formula  symmetry  system  experiment  functional  remark  result
CaSc2Te4  No. 12  -  -  r2SCAN+rVV10, harmonic  -  ω_upper/ω_lower of the lowest phonon gap (r2SCAN, 1 if none) 1.15; zero-point energy (r2SCAN) 24.6 meV atom⁻¹; harmonic vibrational entropy at 298 K from r2SCAN 276.5 J/(mol K)
melt-quenched amorphous 43.8In2O3·46.2MgO·10Al2O3  -  -  -  r2SCAN+rVV10  a learned potential made the glass  vibrational entropy at 300 K 2.37 k_B per atom; E_ZPE 67.1 meV atom⁻¹
Ti4O5  No. 87  biaxially strained by -2% in the (100) plane  -  PBEsol+DMFT  -  γ 12.825 mJ/(mol K²)
SrBiCuS3  P21/m  -  -  r2SCAN  -  molar heat capacity at constant volume at 50 K 55.2 J/(mol K); molar heat capacity at constant volume at 100 K 102.6 J/(mol K); molar heat capacity at constant volume at 200 K 133.8 J/(mol K); molar heat capacity at constant volume at 298 K 142.2 J/(mol K); molar heat capacity at constant volume at 600 K 147.6 J/(mol K); molar heat capacity at constant volume at 1000 K 148.8 J/(mol K)
VMo3Se8  No. 187  -  -  r2SCAN+rVV10  -  molar heat capacity at constant volume at 50 K 60 J/(mol K); molar heat capacity at constant volume at 100 K 160 J/(mol K); molar heat capacity at constant volume at 200 K 248 J/(mol K); molar heat capacity at constant volume at 298 K 274 J/(mol K); molar heat capacity at constant volume at 600 K 293 J/(mol K); molar heat capacity at constant volume at 1000 K 296 J/(mol K)
Ru6CoAu  No. 200  in the Ru6CoCu lattice  -  PBEsol+DMFT  -  γ 39.096 mJ/(mol K²)
Nb6RuIr  No. 200  -  -  PET-OMAD-S (machine-learned potential)  -  average linear thermal expansion coefficient at room temperature 6.329 ppm/°C; Grüneisen coefficient at a temperature of 300 K 1.589; C_p(300 K) 192.72 J/(mol K); S_298.15 279.84 J/(mol K)
LaIrGe  No. 198  -  -  r2SCAN  -  energy above the hull (EAH) 0.0 meV atom⁻¹; energy of cohesion 5.92 eV per atom; total DOS at the Fermi energy 0.28 per eV per atom; γ_band 1.95 mJ/(mol K²); mass density 9.73 g/cm^3; ΔE_f with SOC -0.931 eV per atom
Ga4TiO8  No. 12  -  -  r2SCAN, harmonic  -  ω_upper/ω_lower of the lowest phonon gap (r2SCAN, 1 if none) 1; zero-point energy (r2SCAN) 73.1 meV atom⁻¹; harmonic vibrational entropy at 298 K from r2SCAN 221 J/(mol K)
vanadium diboride (VB2)  No. 166  -  VB2 (P6/mmm): Sommerfeld coefficient 4.74 mJ/(mol K²)  PBEsol+DMFT  -  γ 1.164 mJ/(mol K²)
LaYCo2  No. 26  -  -  r2SCAN  -  energy above the hull (EAH) 96 meV atom⁻¹; energy of cohesion 4.39 eV per atom; total DOS at the Fermi energy 0.45 per eV per atom; γ_band 4.20 mJ/(mol K²); mass density 6.22 g/cm^3
La3RhPdPtSn3  No. 174  -  -  r2SCAN  -  energy above the hull (EAH) 0.0 meV atom⁻¹; energy of cohesion 5.15 eV per atom; total DOS at the Fermi energy 0.31 per eV per atom; γ_band 6.57 mJ/(mol K²); mass density 9.18 g/cm^3; ΔE_f with SOC -1.056 eV per atom
PbBi2S4  No. 62  -  -  r2SCAN+rVV10  -  vibrational contribution to the entropy at 50 K 53.9 J/(mol K); vibrational contribution to the entropy at 100 K 121.1 J/(mol K); vibrational contribution to the entropy at 200 K 219.8 J/(mol K); vibrational contribution to the entropy at 298 K 284.9 J/(mol K); vibrational contribution to the entropy at 600 K 403.9 J/(mol K); vibrational contribution to the entropy at 1000 K 492.1 J/(mol K)
Ba2La4CuPtO10  No. 65  -  -  r2SCAN  -  vibrational contribution to the entropy at 50 K 49 J/(mol K); vibrational contribution to the entropy at 100 K 158 J/(mol K); vibrational contribution to the entropy at 200 K 351 J/(mol K); vibrational contribution to the entropy at 298 K 497 J/(mol K); vibrational contribution to the entropy at 600 K 785 J/(mol K); vibrational contribution to the entropy at 1000 K 1008 J/(mol K)
MgZrCo4  No. 216  -  -  PBEsol+DMFT  -  γ 33.096 mJ/(mol K²)
melt-quenched amorphous As9Se91  -  -  -  r2SCAN+rVV10  a learned potential made the glass  vibrational entropy at 300 K 5.35 k_B per atom; E_ZPE 24.5 meV atom⁻¹
TaFe4Pd  F-43m  -  -  r2SCAN  -  energy above the hull (EAH) 57 meV atom⁻¹; energy of cohesion 5.20 eV per atom; total DOS at the Fermi energy 0.33 per eV per atom; γ_band 4.68 mJ/(mol K²); mass density 10.79 g/cm^3; ΔE_f with SOC -0.080 eV per atom
Y2Pd4ZnAl3  No. 115  -  -  r2SCAN  -  energy above the hull (EAH) 54 meV atom⁻¹; energy of cohesion 4.52 eV per atom; total DOS at the Fermi energy 0.64 per eV per atom; γ_band 15.0 mJ/(mol K²); mass density 6.79 g/cm^3
RuRhCoAl(11-20)  No. 156  4.1-Å-thick slab  -  PBEsol+DMFT  -  γ 67.52 mJ/(mol K²)
ZrTiCo  No. 74  -  -  r2SCAN  -  energy above the hull (EAH) 62 meV atom⁻¹; energy of cohesion 5.24 eV per atom; total DOS at the Fermi energy 0.71 per eV per atom; γ_band 5.01 mJ/(mol K²); mass density 6.80 g/cm^3
Mg8Pt2Bi3  No. 65  -  -  r2SCAN  -  energy above the hull (EAH) 109 meV atom⁻¹; energy of cohesion 2.86 eV per atom; total DOS at the Fermi energy 0.23 per eV per atom; γ_band 7.0 mJ/(mol K²); mass density 6.60 g/cm^3; ΔE_f with SOC -0.386 eV per atom
Y8GeP3Te3  R-3m  -  -  r2SCAN+rVV10  -  energy above the hull (EAH) 69 meV atom⁻¹; energy of cohesion 5.37 eV per atom; total DOS at the Fermi energy 0.42 per eV per atom; γ_band 14.8 mJ/(mol K²); mass density 5.16 g/cm^3; ΔE_f with SOC -1.566 eV per atom
W3Ta  No. 223  -  -  PBEsol  -  lowest zone-centre optic mode frequency (negative when imaginary) 95.03 cm⁻¹; average linear thermal expansion coefficient at room temperature 4.972 ppm/°C; Grüneisen coefficient at a temperature of 300 K 1.737; C_p(300 K) 98.20 J/(mol K); S_298.15 143.92 J/(mol K)
NbZnGa  No. 194  -  -  PBEsol+DMFT  -  γ 8.043 mJ/(mol K²)